DFT results

According to r²SCAN, CuLiMgZn (space group F-43m) has a unit cell volume (Z = 4) of 239.1 Å³.
At the r2SCAN+rVV10 level, MgCd4S5 (space group I-4) shows a volume of the unit cell of 488.8 Å³ and a number of formula units Z of 2.
According to CHGNet 0.3.0 (machine-learned potential), LiRuF6 (space group P312) has a cell volume (8 atoms) of 103.0 Å³.
According to r2SCAN+SOC, Ga4Rh2Zr3 (space group P-6) has a unit-cell volume of 154.5 Å³ and a number of atoms in the cell of 9.